We ran PET-MAD-S 1.6 (machine-learned potential) on SnAgZr in No. 189 and found that its unit cell volume (Z = 3) is 184.5 Å³.

We ran r2SCAN+rVV10 on GaPt$_{2}$CsSe$_{6}$ in No. 10 and found that its unit cell volume is 582.6 Å³ and its number of formula units Z is 2.

We ran PBE on alpha-PbCsBr$_{3}$ and found that its unit cell volume (5 atoms) is 217.1 Å³ and its volume per atom is 43.42 Å³.

We ran LDA on AlGa$_{2}$BP$_{4}$ in No. 38 and found that its unit cell volume is 283.7 Å³ and its number of atoms in the cell is 16.

When AlTlCu$_{2}$SeS$_{3}$ in No. 1 is calculated with r2SCAN, the unit cell volume (Z = 1) is 168.2 Å³.

When ZnBeSe$_{2}$ in No. 156 is calculated with PET-OMat-S (machine-learned potential), the unit cell volume is 81.80 Å³ and the number of atoms in the cell is 4.

When Ga$_{3}$PtCa in No. 107 is calculated with r2SCAN, the unit cell volume (Z = 2) is 193.0 Å³.

When Mo$_{6}$Ti in No. 166 is calculated with HSE06, the unit cell volume (hexagonal axes, 21 atoms) is 323.3 Å³.

When CuCdZnO3 in P3m1 is calculated with PBEsol, the unit cell volume (Z = 2) is 155.1 Å³.

We ran PBEsol on Ir$_{3}$Co$_{3}$Mo$_{4}$ in No. 156 and found that its unit cell volume (10 atoms) is 135.9 Å³ and its volume per atom is 13.59 Å³.

We ran r2SCAN+U on VMg$_{4}$O$_{5}$ in No. 166 and found that its unit cell volume (hexagonal axes) is 283.2 Å³, its number of formula units Z is 3 and its volume per atom is 9.440 Å³.

When Ir$_{5}$VMg$_{2}$C$_{2}$ in No. 127 is calculated with PBE, the unit cell volume is 262.8 Å³, the number of formula units Z is 2 and the volume per atom is 13.14 Å³.